ε-LiV2O5 by PBE+D3(BJ) (remark: another spin order may be lower) => magnetic moment 0.98 μB per formula unit
CrMnPt2Cd2 [Pm, monoclinic] by optB88-vdW => magnetic moment 0.00 μB/formula unit